Co1 Cu2 O5 Si1 [C2/m] by Boltzmann equation in r²SCAN+U (remark: without scattering by spins) -> ratio of the best direction's lattice thermal conductivity to the worst's at 300 K by the Boltzmann equation in r2SCAN+U 2.86, lattice thermal conductivity in its worst direction at 300 K by the Boltzmann equation in r2SCAN+U 2.54 W/(m K), mean lattice thermal conductivity in r2SCAN+U at 300 K 4.67 W/(m K)
Fe1 La1 O6 Sn1 Sr1 [Pc] by Boltzmann equation in r²SCAN+U (remark: without scattering by spins) -> ratio of the best direction's lattice thermal conductivity to the worst's at 300 K by the Boltzmann equation in r2SCAN+U 1.15, lattice thermal conductivity in its worst direction at 300 K by the Boltzmann equation in r2SCAN+U 3.82 W/(m K), mean lattice thermal conductivity in r2SCAN+U at 300 K 4.15 W/(m K)